[DFT-r2SCAN] SrSmAlO4 [I4mm] (remark: 4f moments left out): net magnetic moment μ = 0.0 Bohr magnetons per atom
[HSEsol] ordered Mg0.5Zn0.5Te [I-42d]: net magnetic moment μ = 0.0 Bohr magnetons per atom
[DFT-r2SCAN] LiAg2Al [Fm-3m]: net magnetic moment μ = 0.0 Bohr magnetons per atom
[DFT-r2SCAN] NaPtH [P4/mmm]: net magnetic moment μ = 0.0 Bohr magnetons per atom
[DFT-r2SCAN] SrCa2Mg6N6 [P-3m1]: net magnetic moment μ = 0.0 Bohr magnetons per atom
[HSEsol] Cs2P3 [Fmmm]: net magnetic moment μ = 0.0 Bohr magnetons per atom
[DFT-HSE06] LiGe2N3 [Cmc21]: net magnetic moment μ = 0.0 Bohr magnetons per atom
[DFT-r2SCAN] V2Ru [I4/mmm]: net magnetic moment μ = 0.0 Bohr magnetons per atom